DFT-PBE predicts that ordered MgTe0.75Se0.25 (space group P-43m) has a cell volume V (8 atoms) of 259.3 Å³. optB88-vdW predicts that CdTe has a cell volume (Z = 4) of 283.5 Å³.